Calculated properties

AsGe5Nb3 (space group C2); DFT-LDA; volume of the conventional unit cell: 284.9 Å³; number of atoms in the cell: 18; volume per atom: 15.83 Å³
O11Sc2Ti4 (space group Cc); r2SCAN meta-GGA; cell volume V: 733.0 Å³; number of formula units Z: 4
FH3Pb (space group Pnma); r2SCAN+D3(BJ); cell volume: 302.1 Å³; number of atoms in the cell: 20
BaCuSF (space group Cmcm); r2SCANh; conventional cell volume: 361.3 Å³; number of formula units Z: 4
AlAuPtSc (space group F-43m); r2SCAN+D3(BJ)-ATM; unit cell volume: 265.9 Å³; number of formula units Z: 4
Mn2O6RaTh (space group P4/mmm); r2SCAN+U; volume of the conventional unit cell: 125.5 Å³; number of formula units Z: 1
C6HfSi4Zr (space group Cm); r2SCAN meta-GGA; volume of the unit cell (24 atoms): 289.6 Å³; volume per atom: 12.06 Å³
Na2Ta4O11 (space group R-3c); vdW-DF2; conventional cell volume (hexagonal axes, 102 atoms): 1311 Å³
Be2MgTe3 (space group Cmc21); r2SCAN meta-GGA; unit cell volume (Z = 4): 623.0 Å³; volume per atom: 25.96 Å³
GaIn3Te4 (space group I-42m); DFT (PBE); volume of the conventional unit cell: 527.9 Å³; number of formula units Z: 2; volume per atom: 32.99 Å³
HfSTe (space group P2/m); PET-MAD-S 1.6+D3(BJ) (machine-learned potential); unit cell volume: 158.6 Å³; number of formula units Z: 2
Ag2Al7Yb3 (space group R-3m); r2SCAN meta-GGA; unit cell volume (hexagonal axes): 697.0 Å³; number of atoms in the cell: 36
GaInYZr (space group P4mm); TPSS; volume of the conventional unit cell: 87.38 Å³; number of formula units Z: 1
Y3Ru2Zn4 (space group C2/m); r2SCAN meta-GGA; unit-cell volume: 348.1 Å³; number of atoms in the cell: 18
Al2N5Sc2Y (space group R3m); DFT (PBEsol); unit cell volume (hexagonal axes): 319.5 Å³; number of atoms in the cell: 30; volume per atom: 10.65 Å³
GeHfSn2Zr5 (space group Amm2); DFT (PBEsol); unit cell volume (Z = 2): 383.4 Å³; volume per atom: 21.30 Å³
AlB2InN4 (space group I-42m); r2SCAN meta-GGA; cell volume: 144.3 Å³; number of atoms in the cell: 16
BeP2Sr2 (space group P21/c); r2SCAN+rVV10; unit cell volume: 455.2 Å³; number of atoms in the cell: 20
Nb2Te5 (space group P21/m); r2SCAN+rVV10; unit cell volume (Z = 4): 765.0 Å³; volume per atom: 27.32 Å³
Zr2AlSi2 (space group Immm); r2SCAN meta-GGA; volume of the conventional unit cell (Z = 2): 171.7 Å³
La3Sb2Te (space group P63/mmc); PET-MAD-S 1.6 (machine-learned potential); unit cell volume (12 atoms): 423.0 Å³
HfSe4Zr (space group C2/m); PET-OMat-S+D3(BJ) (machine-learned potential); unit-cell volume: 291.9 Å³; number of formula units Z: 2; volume per atom: 24.32 Å³
ScRhIr2 (space group P4/mmm); MS-B86bl; volume of the unit cell (Z = 1): 59.61 Å³
La2N3Ti (space group C2/c); r2SCAN meta-GGA; volume of the conventional unit cell: 770.9 Å³; number of formula units Z: 8
AtHfN (space group Pmmn); r2SCAN+D3(BJ); unit cell volume (6 atoms): 149.2 Å³
stannite-type Cu2HgSe4Sn; DFT-LDA; unit cell volume (Z = 2): 377.5 Å³; volume per atom: 23.59 Å³
β-AlNaO2; HSE06 hybrid DFT; unit cell volume (16 atoms): 197.6 Å³
Cs2Cm2O5 (space group P2/m); r2SCAN meta-GGA; volume of the conventional unit cell: 342.7 Å³; number of atoms in the cell: 18; volume per atom: 19.04 Å³
AlCuY2 (space group Fm-3m); HSE06 hybrid DFT; volume of the conventional unit cell: 367.6 Å³; number of atoms in the cell: 16
HfPt2SnTe8 (space group P2/m); r2SCAN+rVV10; cell volume V: 348.3 Å³; number of formula units Z: 1
O6Pb2TiZr (space group P4/mmm); DFT (PBE); cell volume: 136.3 Å³; number of atoms in the cell: 10
InGa3P2Sb2 (space group C2); r2SCAN meta-GGA; unit-cell volume: 408.3 Å³; number of formula units Z: 2